Compound, Symmetry, Method, Result
LiCrF4 (lithium chromium fluoride), I4_1md, r2SCAN+U, hole effective mass in the ab plane 22 m0; hole effective mass along c 36 m0
RbSrVSe4, P21/m, r2SCAN+rVV10, b-axis hole effective mass 0.42 m0; effective hole mass along a direction 3° from the a axis 2.8 m0; hole effective mass at 3 degrees from the direction perpendicular to the ab plane 33 m0
FrTcO4 (francium technetium oxide), I4_1/amd, r2SCAN, hole effective mass in the ab plane 7.2 m0; hole effective mass along c 8.3 m0
C8H8N6NiS2, P2_1/c, r2SCAN+rVV10, b-axis hole effective mass 2.0 m0; effective hole mass along a direction 4° from the a axis 11 m0
MgIn2Se4 (magnesium indium selenide), P-42m, r2SCAN+rVV10, hole effective mass in the ab plane 0.94 m0; hole effective mass along c 1.2 m0
GdAgS2 (gadolinium silver sulfide), P4_12_12, r2SCAN, hole effective mass in the ab plane 1.1 m0; hole effective mass along c 2.8 m0
BiZnF5 (bismuth zinc fluoride), C2/c, r2SCAN, effective hole mass m_h along the reciprocal axis a* 0.52 m0; hole effective mass along c 2.4 m0; b-axis hole effective mass 24 m0
hexagonal Tb(OH)3, -, r2SCAN, hole effective mass in the ab plane 2.3 m0; hole effective mass along c 0.66 m0
CsKC4N6, C2/c, r2SCAN, m_h at 2° to [001] 36 m0
C13H11NNiO6, P-1, r2SCAN+rVV10, m_h* at 10° from [111] 26 m0
K2SnCl4 (potassium tin chloride), Cmmm, r2SCAN+rVV10, "b-axis hole effective mass 2.9 m0; hole effective mass along c 4.4 m0; m*_h,a 6.4 m0"
RbGe (rubidium germanide), I4_1/acd, r2SCAN, hole effective mass in the ab plane 1.1 m0; hole effective mass along c 1.1 m0
HgAlCl4 (mercury aluminum chloride), P-1, r2SCAN+rVV10, "m*_h,a 2.3 m0; m_h* at 19° from [111] 7.7 m0; m_h* at 19° from [01−1] 16 m0"
Na2CaZnAs2 (sodium calcium zinc arsenide), Pmc2_1, r2SCAN, "m*_h,a 0.22 m0; hole effective mass along c 1.0 m0; b-axis hole effective mass 17 m0"
Nb2 Si1 Te4, P-1, r2SCAN+rVV10, m_h at 3° to [001] 0.56 m0; hole mass 10° off the bc-plane normal 1.1 m0; hole effective mass m_h* at 15° from [010] 1.5 m0
Ag2 Cu1 N4 O12, P-1, r2SCAN, m_h* at 5° from [11−1] 2.8 m0; m_h* at 16° from [1−11] 3.7 m0; m_h* at 7° from [011] 26 m0